crystal; symmetry; functional; surface semilocal ionisation energy [eV]; surface semilocal electron affinity [eV]
CrV5F24 (001) surface; P-1, No. 2; r2SCAN+rVV10; 8.48; 8.00